Computed values

With DFT-r2SCAN, we obtain for the Ag-Au-Ga compound Ag2Au3Ga2 (space group C2/m) an electrons per atom (filled shells, Ag 4d) of 9.8, a band centre from the Fermi level (filled shells, Ag 4d) of -4.92 eV, an electrons per atom (filled shells, Au 5d) of 9.7, a band centre from the Fermi level (filled shells, Au 5d) of -4.96 eV, an electrons per atom (filled shells, Ga 4s) of 1.5 and a band centre from the Fermi level (filled shells, Ga 4s) of -6.40 eV.

With r²SCAN+rVV10, we obtain for SbSI (space group Pnma) an electrons per atom (filled shells, Sb 5s) of 1.9, a band centre from the valence band top (filled shells, Sb 5s) of -8.13 eV, an electrons per atom (filled shells, Sb 5p) of 2.4, an electrons per atom (filled shells, S 3p) of 4.5, a band centre from the valence band top (filled shells, S 3p) of -2.78 eV and an electrons per atom (filled shells, I 5p) of 5.2.

Calculations on the lanthanum ruthenium germanide LaRuGe2 (space group Pnma) with DFT-r2SCAN yield an electrons per atom (filled shells, Ge 4s) of 1.3, a band centre from the Fermi level (filled shells, Ge 4s) of -8.75 eV, an electrons per atom (filled shells, Ge 4p) of 2.7 and a band centre from the Fermi level (filled shells, Ge 4p) of -3.01 eV.

With r²SCAN+rVV10, we obtain for the Y-Cu-Bi compound Y6CuBi2 (space group P-62m) an electrons per atom (filled shells, Bi 6p) of 3.8 and a band centre from the Fermi level (filled shells, Bi 6p) of -3.16 eV.

With r²SCAN+rVV10, we obtain for C13H10ClN3O3 (space group P-1) an electrons per atom (filled shells, N 2p) of 3.5, a band centre from the valence band top (filled shells, N 2p) of -4.34 eV, an electrons per atom (filled shells, Cl 3p) of 5.0 and a band centre from the valence band top (filled shells, Cl 3p) of -3.27 eV.

With DFT-r2SCAN, we obtain for the Ba-Ir-Ga compound BaIr3Ga2 (space group P6/mmm) an electrons per atom (filled shells, Ga 4p) of 2.2 and a band centre from the Fermi level (filled shells, Ga 4p) of -3.79 eV.

Calculations on the Ba-Pd-In-Ga compound BaPd2InGa (space group P4/nmm) with DFT-r2SCAN yield an electrons per atom (filled shells, Ba 5p) of 5.9, a band centre from the Fermi level (filled shells, Ba 5p) of -13.47 eV, an electrons per atom (filled shells, Pd 4d) of 9.4, a band centre from the Fermi level (filled shells, Pd 4d) of -3.06 eV, an electrons per atom (filled shells, In 5s) of 1.3 and a band centre from the Fermi level (filled shells, In 5s) of -5.39 eV.

Calculations on BiAlAsO6 (space group P-31c) with DFT-r2SCAN yield an electrons per atom (filled shells, As 4s) of 0.7, a band centre from the Fermi level (filled shells, As 4s) of -9.97 eV, an electrons per atom (filled shells, As 4p) of 1.2, a band centre from the Fermi level (filled shells, As 4p) of -6.07 eV, an electrons per atom (filled shells, O 2p) of 5.0 and a band centre from the Fermi level (filled shells, O 2p) of -3.43 eV.

With DFT-r2SCAN, we obtain for the lanthanum magnesium nitride La6Mg3N (space group R-3m) an electrons per atom (filled shells, La 5d) of 2.4, a band centre from the Fermi level (filled shells, La 5d) of -1.21 eV, an electrons per atom (filled shells, La 4f) of 0.1, a band centre from the Fermi level (filled shells, La 4f) of -1.22 eV, an electrons per atom (filled shells, N 2p) of 3.8 and a band centre from the Fermi level (filled shells, N 2p) of -3.53 eV.

Calculations on Sr3Fe2CmO8 (space group Amm2) with r²SCAN+U yield an electrons per atom (filled shells, Fe 3d) of 5.6, a band centre from the valence band top (filled shells, Fe 3d) of -6.08 eV, an electrons per atom (filled shells, Cm 6d) of 1.2, a band centre from the valence band top (filled shells, Cm 6d) of -2.81 eV, an electrons per atom (filled shells, Cm 5f) of 7.1 and a band centre from the valence band top (filled shells, Cm 5f) of -1.62 eV.

With DFT-r2SCAN, we obtain for the potassium scandium molybdenum oxide K3ScMo3O12 (space group Pca2_1) an electrons per atom (filled shells, K 3p) of 6.0, a band centre from the valence band top (filled shells, K 3p) of -10.70 eV, an electrons per atom (filled shells, Sc 3d) of 1.1, a band centre from the valence band top (filled shells, Sc 3d) of -2.44 eV, an electrons per atom (filled shells, Mo 4d) of 3.4 and a band centre from the valence band top (filled shells, Mo 4d) of -3.26 eV.

Calculations on Ni5Cu2Ga2 (space group C2/m) with DFT-r2SCAN yield an electrons per atom (filled shells, Ni 3d) of 8.9, a band centre from the Fermi level (filled shells, Ni 3d) of -1.77 eV, an electrons per atom (filled shells, Cu 3d) of 9.7, a band centre from the Fermi level (filled shells, Cu 3d) of -3.27 eV, an electrons per atom (filled shells, Ga 4s) of 1.3 and a band centre from the Fermi level (filled shells, Ga 4s) of -7.56 eV.

Calculations on Y4Ge5Si2 (space group P2/m) with DFT-r2SCAN yield an electrons per atom (filled shells, Y 4d) of 2.2, a band centre from the Fermi level (filled shells, Y 4d) of -2.79 eV, an electrons per atom (filled shells, Ge 4s) of 1.4, a band centre from the Fermi level (filled shells, Ge 4s) of -8.68 eV, an electrons per atom (filled shells, Ge 4p) of 2.8 and a band centre from the Fermi level (filled shells, Ge 4p) of -3.36 eV.

Calculations on NaPuW2O8 (space group I-4) with r²SCAN+U yield an electrons per atom (filled shells, O 2p) of 4.8 and a band centre from the valence band top (filled shells, O 2p) of -4.46 eV.

Calculations on Sc10Sb3As3 (space group P-62m) with DFT-r2SCAN yield an electrons per atom (filled shells, Sc 3d) of 2.0, a band centre from the Fermi level (filled shells, Sc 3d) of -1.84 eV, an electrons per atom (filled shells, Sb 5s) of 1.5, a band centre from the Fermi level (filled shells, Sb 5s) of -10.35 eV, an electrons per atom (filled shells, Sb 5p) of 3.9 and a band centre from the Fermi level (filled shells, Sb 5p) of -3.63 eV.

Calculations on Heusler InAu2Nd with DFT-r2SCAN yield an electrons per atom (filled shells, In 5p) of 2.3 and a band centre from the Fermi level (filled shells, In 5p) of -2.77 eV.

Calculations on the hafnium nickel palladium arsenide Hf3NiPd3As4 (space group Pm) with DFT-r2SCAN yield an electrons per atom (filled shells, As 4s) of 1.5, a band centre from the Fermi level (filled shells, As 4s) of -12.21 eV, an electrons per atom (filled shells, As 4p) of 3.7 and a band centre from the Fermi level (filled shells, As 4p) of -4.32 eV.

With DFT-r2SCAN, we obtain for the Tb-Cd compound TbCd3 (space group Cmcm) an electrons per atom (filled shells, Tb 5d) of 2.9, a band centre from the Fermi level (filled shells, Tb 5d) of -1.63 eV, an electrons per atom (filled shells, Cd 4d) of 10 and a band centre from the Fermi level (filled shells, Cd 4d) of -9.09 eV.

With r²SCAN+rVV10, we obtain for C24H28O11S2 (space group C2) an electrons per atom (filled shells, S 3p) of 1.4 and a band centre from the valence band top (filled shells, S 3p) of -6.68 eV.

Calculations on the Ti-Rh-Ga compound Ti6Rh5Ga (space group Immm) with DFT-r2SCAN yield an electrons per atom (filled shells, Ga 4p) of 2.7 and a band centre from the Fermi level (filled shells, Ga 4p) of -3.12 eV.

With r²SCAN+rVV10, we obtain for ReBr3 (space group R-3m) an electrons per atom (filled shells, Re 5d) of 5.4, a band centre from the valence band top (filled shells, Re 5d) of -3.40 eV, an electrons per atom (filled shells, Br 4p) of 5.2 and a band centre from the valence band top (filled shells, Br 4p) of -2.94 eV.

Calculations on the silver titanium selenide Ag3TiSe4 (space group P-43m) with r²SCAN+rVV10 yield an electrons per atom (filled shells, Ag 4d) of 9.7, a band centre from the Fermi level (filled shells, Ag 4d) of -3.76 eV, an electrons per atom (filled shells, Ti 3d) of 2.8, a band centre from the Fermi level (filled shells, Ti 3d) of -1.93 eV, an electrons per atom (filled shells, Se 4p) of 4.6 and a band centre from the Fermi level (filled shells, Se 4p) of -2.44 eV.

Calculations on the gadolinium ruthenium silicide Gd3Ru4Si12 (space group Cmce) with DFT-r2SCAN yield an electrons per atom (filled shells, Si 3p) of 2.7 and a band centre from the Fermi level (filled shells, Si 3p) of -4.50 eV.

Calculations on YScNiRh (space group F-43m) with DFT-r2SCAN yield an electrons per atom (filled shells, Rh 4d) of 8.4 and a band centre from the Fermi level (filled shells, Rh 4d) of -2.73 eV.

Calculations on C12H9Cl4N2O2 (space group P-1) with r²SCAN+rVV10 yield an electrons per atom (filled shells, C 2p) of 2.4, a band centre from the valence band top (filled shells, C 2p) of -6.14 eV, an electrons per atom (filled shells, H 1s) of 0.6, a band centre from the valence band top (filled shells, H 1s) of -6.94 eV, an electrons per atom (filled shells, O 2p) of 4.6 and a band centre from the valence band top (filled shells, O 2p) of -3.94 eV.

With DFT-r2SCAN, we obtain for AmCm3(PO4)4 (space group Cm) an electrons per atom (filled shells, Am 6d) of 1.1, a band centre from the valence band top (filled shells, Am 6d) of -5.20 eV, an electrons per atom (filled shells, Am 5f) of 6.2, a band centre from the valence band top (filled shells, Am 5f) of -0.48 eV, an electrons per atom (filled shells, Cm 6d) of 1.1 and a band centre from the valence band top (filled shells, Cm 6d) of -5.15 eV.

Calculations on the calcium cadmium oxide CaCd3O4 (space group Cmmm) with DFT-r2SCAN yield an electrons per atom (filled shells, Cd 4d) of 9.9, a band centre from the valence band top (filled shells, Cd 4d) of -6.81 eV, an electrons per atom (filled shells, O 2p) of 5.3 and a band centre from the valence band top (filled shells, O 2p) of -2.02 eV.

Calculations on BaAg2In2 (space group Pnma) with DFT-r2SCAN yield an electrons per atom (filled shells, Ba 5p) of 6.0, a band centre from the Fermi level (filled shells, Ba 5p) of -13.85 eV, an electrons per atom (filled shells, Ag 4d) of 9.8, a band centre from the Fermi level (filled shells, Ag 4d) of -4.99 eV, an electrons per atom (filled shells, In 5s) of 1.4 and a band centre from the Fermi level (filled shells, In 5s) of -5.28 eV.

With DFT-r2SCAN, we obtain for CaPd2Au3 (space group P6/mmm) an electrons per atom (filled shells, Pd 4d) of 9.6, a band centre from the Fermi level (filled shells, Pd 4d) of -2.18 eV, an electrons per atom (filled shells, Au 5d) of 9.7 and a band centre from the Fermi level (filled shells, Au 5d) of -4.38 eV.

Calculations on VMnP2O7 (space group C2) with r²SCAN+U yield an electrons per atom (filled shells, O 2p) of 4.9 and a band centre from the valence band top (filled shells, O 2p) of -5.97 eV.

Calculations on the Ba-Sr-Mg compound BaSr6Mg2 (space group C2/m) with DFT-r2SCAN yield an electrons per atom (filled shells, Ba 5p) of 6.0 and a band centre from the Fermi level (filled shells, Ba 5p) of -14.55 eV.

Calculations on CuSrBaGe2Si (space group Fmmm) with DFT-r2SCAN yield an electrons per atom (filled shells, Ba 5p) of 6.0, a band centre from the Fermi level (filled shells, Ba 5p) of -13.60 eV, an electrons per atom (filled shells, Cu 3d) of 9.8, a band centre from the Fermi level (filled shells, Cu 3d) of -3.21 eV, an electrons per atom (filled shells, Ge 4s) of 1.5 and a band centre from the Fermi level (filled shells, Ge 4s) of -8.73 eV.